First-principles data

C2SiTa (space group P63mc, hexagonal) by r²SCAN -> volume of the unit cell 98.18 Å³, number of atoms in the cell 8
PtSiSn2Sr (space group I4mm, tetragonal) by PET-OMat-S (machine-learned potential) -> volume of the unit cell (10 atoms) 238.9 Å³
BaGaLaN3Ta (space group Cmcm, orthorhombic) by r²SCAN -> volume of the unit cell 521.6 Å³, number of formula units Z 4
LiHfRhGe (space group F-43m) by WC -> volume of the unit cell (Z = 4) 236.5 Å³, volume per atom 14.78 Å³